r2SCAN predicts that Y3Ru2In (No. 123) has a convex hull distance ΔE_hull of 3 meV per atom, a cohesive energy (E_coh) of 5.01 eV atom⁻¹, a density of states at the Fermi level of 0.51 per eV per atom, an unrenormalized Sommerfeld coefficient γ0 of 7.20 mJ/(mol K²) and a theoretical density of 7.37 g cm⁻³.
r2SCAN predicts that Sr3HgF8 (Pm-3m) has a mean linear thermal expansivity at 300 K of 18.03 ppm/°C, an average Grüneisen parameter at 300 K of 1.858, an isobaric heat capacity Cp at T = 300 K of 280.3 J/(mol K) and a 298.15 K entropy of 342.5 J/(mol K).
r2SCAN gives TiNbVZn (No. 99) a convex hull distance ΔE_hull of 90 meV per atom, a cohesive energy (E_coh) of 4.38 eV atom⁻¹, a density of states at the Fermi level of 1.02 per eV per atom, an unrenormalized Sommerfeld coefficient γ0 of 9.60 mJ/(mol K²) and a theoretical density of 6.82 g cm⁻³.
r2SCAN gives amorphous Hf58Cu42 (remark: a learned potential made the glass) a density of states at the Fermi level of 0.78 per eV per atom and a Sommerfeld constant from the bare density of states of 2.2 ×10⁻⁴ k_B/K per atom.
PBEsol predicts that LiNi2P2 (No. 139) has a min. optical phonon freq. at Γ (imag. as negative) of 165.9 1/cm, a mean linear thermal expansivity at 300 K of 11.83 ppm/°C, an average Grüneisen parameter at 300 K of 1.612, an isobaric heat capacity Cp at T = 300 K of 112.65 J/(mol K) and a 298.15 K entropy of 123.55 J/(mol K).
r2SCAN gives Ni2GaSe2S (Cc) a heat capacity at constant volume (50 K) of 42.0 J/(mol K), a heat capacity at constant volume (100 K) of 88.2 J/(mol K), a heat capacity at constant volume (200 K) of 126.6 J/(mol K), a heat capacity at constant volume (298 K) of 138.6 J/(mol K), a heat capacity at constant volume (600 K) of 146.4 J/(mol K) and a heat capacity at constant volume (1000 K) of 148.8 J/(mol K).
r2SCAN+rVV10 predicts that SrNiSb (No. 187) has a convex hull distance ΔE_hull of 73 meV per atom, a cohesive energy (E_coh) of 3.93 eV atom⁻¹, a density of states at the Fermi level of 0.66 per eV per atom, an unrenormalized Sommerfeld coefficient γ0 of 4.68 mJ/(mol K²), a theoretical density of 5.95 g cm⁻³ and a ΔEf with SOC of -0.716 eV atom⁻¹.
PBEsol+DMFT gives Hf3RhCo2 (No. 65) an electronic heat capacity coefficient of 22.146 mJ/(mol K²).